DFT results

When La₈SbAs₄S₃ (#166) is calculated with PBEsol, the density of states N(E) averaged over approximately E_F ± 0.4 eV is 0.355 states/eV per atom, the G_H is 42.16 GPa, the E_VRH is 106.3 GPa, the c11 is 128.5 GPa, the c12 is 39.15 GPa and the c13 is 56.06 GPa.
When Bi₂RuTiO₈ (#38) is calculated with r²SCAN, the density of states N(E) averaged over approximately E_F ± 0.4 eV is 0.369 states/eV per atom.
We ran PBEsol on selenium incorporated on the sulfur sublattice in InSc₂S₄ (#141) (site fraction 1/16) and found that its density of states N(E) averaged over approximately E_F ± 0.4 eV is 0.386 states/eV per atom.
When In₂Au₃Pd₂Ni₂ (#2) (P-1-type order, 57% pairs of dissimilar atoms) is calculated with r²SCAN, the density of states N(E) averaged over approximately E_F ± 0.4 eV is 0.490 states/eV per atom and the relative energy vs. Cm ordering is -5.018 meV/atom.
We ran r²SCAN+SOC on a neutral indium antisite on the arsenic site (site 1 of 2) in In₄NAs₂Sb (#160) (32 atoms per supercell) and found that its density of states N(E) averaged over approximately E_F ± 0.4 eV is 0.155 states/eV per atom.
When a neutral arsenic-site vacancy (site 1 of 3) in AlIn₄N₂As₃ (#1) (30 atoms per supercell) is calculated with PBEsol, the density of states N(E) averaged over approximately E_F ± 0.4 eV is 0.167 states/eV per atom.
When RuV₂Ta (#216) is calculated with r²SCAN+SOC, the density of states N(E) averaged over approximately E_F ± 0.4 eV is 0.755 states/eV per atom.
We ran optB88-vdW on ZrTaSe2Te2 (C2/m) and found that its density of states N(E) averaged over approximately E_F ± 0.4 eV is 0.408 states/eV per atom.
We ran vdW-DF on Al₃Ir₂La (#191) and found that its density of states N(E) averaged over approximately E_F ± 0.4 eV is 0.591 states/eV per atom.
When Zn substituting for Al (8-fold site) in BaGa4Al3 (P4/mmm) (16.7% Zn) is calculated with r²SCAN+SOC (remark: doubtful: the k-mesh, or the interpolation on it, may be too coarse), the density of states N(E) averaged over approximately E_F ± 0.4 eV is 0.233 states/eV per atom.
We ran r²SCAN+D4 on ordered ZnGa₀.₅Al₀.₅ (#12) and found that its density of states N(E) averaged over approximately E_F ± 0.4 eV is 0.289 states/eV per atom.
When Al₄AgCuNi₆ (#139) is calculated with vdW-DF2, the density of states N(E) averaged over approximately E_F ± 0.4 eV is 0.518 states/eV per atom.